Calculated properties

Ba2PbO4 [Cmce] by HSE06 => total magnetic moment 0.00 μB/formula unit
CsCu2PaSe4 [Amm2, orthorhombic] by r²SCAN (remark: the magnetic order is undecided) => net moment per formula unit 0.07 μB
ZrTiZn2 [Fm-3m, cubic] by r²SCAN => magnetic moment per formula unit 0.00 μB
KV3Si6O17 [Cm] by r²SCAN+U+rVV10 => magnetic moment 0.00 μB per formula unit
Dy3Si2O6Cl5 [C2/m] by r²SCAN+rVV10 (remark: 4f moments left out) => magnetic moment 0.00 μB/formula unit
Heusler Co2FeGa by PBEsol => total magnetic moment 4.98 μB/formula unit
Ba2ZnP2 [Ibam] by r²SCAN+rVV10 => total magnetic moment per formula unit 0.00 μB
PdRuO4 [P21/c, monoclinic] by r²SCAN => magnetic moment 0.00 μB per formula unit